| compound | symmetry | method | net spin moment [Bohr magnetons per atom] |
|---|---|---|---|
| Rb3Sc3PaS8 | R-3m, rhombohedral | r²SCAN+rVV10 | 0.07 |